Compound & Symmetry & Functional & Remark & Result \\
\hline
ordered Hf$_{0.5}$Zr$_{0.5}$Ni$_{3}$ & Fm$\bar{3}$m & PBEsol & - & cell volume 401.6 Å³; number of atoms in the cell 32; volume per atom 12.55 Å³ \\
Se2S & C2 & r²SCAN+D4 & - & cell volume (6 atoms) 160.1 Å³ \\
SnPbSi & P3m1 & SevenNet-l3i5 (machine-learned potential) & doubtful: it relaxed to a cell whose proportions differ from the given one's by over 8% & cell volume 199.7 Å³; number of atoms in the cell 6 \\
BaCa$_{2}$F$_{6}$ & P$\bar{3}$m1 & PBEsol & - & cell volume (Z = 2) 277.5 Å³ \\
MgGa$_{2}$S$_{2}$Se$_{2}$ & P1 & PBEsol & - & cell volume (Z = 1) 163.7 Å³ \\
Li$_{3}$Sb & Immm & PBEsol & - & cell volume (8 atoms) 136.8 Å³ \\
In$_{6}$Ga$_{2}$PtO$_{8}$ & Fm$\bar{3}$m & PBEsol & - & cell volume (Z = 4) 1007 Å³ \\
Zn$_{3}$WO$_{6}$ & P1 & r2SCAN & - & cell volume (Z = 8) 932.8 Å³ \\
ZnSnSb2 & I-42d & SOGGA & - & cell volume (16 atoms) 490.9 Å³ \\
TlGeCl$_{7}$ & P$\bar{3}$ & vdW-DF-cx & - & cell volume 578.2 Å³; number of atoms in the cell 18; volume per atom 32.12 Å³ \\
HgCdZn$_{2}$TeSe$_{3}$ & Pm & HSE06 & - & cell volume (16 atoms) 440.9 Å³ \\
Sr$_{3}$Ta$_{2}$ZrO$_{9}$ & P$\bar{3}$m1 & r2SCAN & - & cell volume 202.2 Å³; number of formula units Z 1 \\
Fe$_{6}$GeB$_{2}$ & Immm & r2SCAN & - & cell volume 373.7 Å³; number of formula units Z 4 \\
BaBiAlS$_{4}$ & P2$_{1}$/m & r²SCAN+rVV10 & - & cell volume 359.4 Å³; number of formula units Z 2; volume per atom 25.67 Å³ \\
Li$_{2}$TeF$_{6}$ & P$\bar{3}$1m & LDA & - & cell volume (Z = 1) 97.97 Å³ \\
n = 2 Ruddlesden–Popper Sr$_{3}$Ti$_{2}$O$_{7}$ & - & r2SCAN & - & cell volume 309.8 Å³; number of formula units Z 2; volume per atom 12.91 Å³ \\